DFT results

Calculations on Sc3In3ZrSe8 (R-3m) with r2SCAN+rVV10 yield an electrons per atom (filled shells, Sc 3d) of 1.7, an electrons per atom (filled shells, In 5s) of 1.8, a band centre from the Fermi level (filled shells, In 5s) of -4.03 eV, an electrons per atom (filled shells, In 5p) of 1.0, an electrons per atom (filled shells, Zr 4d) of 2.6 and an electrons per atom (filled shells, Se 4p) of 4.7. With r2SCAN+rVV10, we obtain for Sb2S3 (P21/c) (at 300 K) a median speed (heat carriers along the best direction) of 1.5 km/s and a median lifetime (heat carriers along the best direction) of 14 ps.